Calculated properties

compound; symmetry; functional; remark; result
Mg1 O4 Zn3; I-42m; DFT-PBEsol; -; "unit cell volume 188.8 Å³; number of atoms in the cell 16"
In1 Se1; Pnnm; DFT (r2SCAN); doubtful: it relaxed to a cell whose proportions differ from the given one's by over 8%; "unit cell volume (8 atoms) 221.9 Å³; volume per atom 27.74 Å³"
ThMn12-type TiBe12; -; DFT-PBEsol; -; "unit cell volume 220.0 Å³; number of atoms in the cell 26; volume per atom 8.460 Å³"
Ag1 Ba1 Cu1 Se4 Si1; I-4; HSEsol; -; unit cell volume (16 atoms) 389.0 Å³
Ba2InTaO6; Fm-3m; PET-MAD-S 1.6 (machine-learned potential); -; "unit cell volume 572.8 Å³; number of formula units Z 4"
Ca3 N1 P2 Sc1; Immm; MACE-MPA-0+D3(BJ) (machine-learned potential); -; unit cell volume (Z = 2) 279.3 Å³
Ag1 La1 Mg1 Y1; P4mm; DFT (r2SCAN); -; "unit cell volume 109.4 Å³; number of formula units Z 1"
Mo5 Ti1; P4/mmm; EAM (force field); -; "unit cell volume 95.05 Å³; number of atoms in the cell 6"
Ca4 In3 Mg6 Zn1; P1; DFT (r2SCAN); -; "unit cell volume (Z = 1) 370.1 Å³; volume per atom 26.43 Å³"
SnSi5; Imm2; DFT (r2SCAN); -; "unit cell volume 266.2 Å³; number of formula units Z 2"
N1 Ta3 Zn1; Cmcm; HISS; -; "unit cell volume 280.7 Å³; number of atoms in the cell 20"
CuAg3Ge2Se2Te4; P1; DFT-PBEsol; -; "unit cell volume 328.2 Å³; number of formula units Z 1"
As1 Ga1 In5 P1 Sb4; Cm; HISS+SOC; -; "unit cell volume 731.7 Å³; number of atoms in the cell 24"
C11H11BF2O3S; P-1; r²SCAN+rVV10; -; "unit cell volume 560.3 Å³; number of atoms in the cell 58"
Cl5 K2 Tb1; Pnma; DFT (r2SCAN); -; unit cell volume (Z = 4) 861.4 Å³
Al1 Bi1 In4 P4; Imm2; DFT-PBEsol; -; "unit cell volume 527.7 Å³; number of atoms in the cell 20"